DFT results

r²SCAN run on Ta₅W₅Mo₂ [No. 123] finished: bulk modulus K = 264 GPa